DFT results

tetragonal YAu$_2$Si$_2$ (space group No. 139), wavelength: 633, thickness: 10 / DFT (PBEsol) / b* -1 / chroma C* 1 / planar-surface α$_s$ 43 % / light transmittance τ$_v$ of a layer of thickness 10 nm under daylight illumination 22 % / photon-energy span of the hyperbolic band 0.00 eV / polarization-dependent reflectance difference (633 nm) 2 points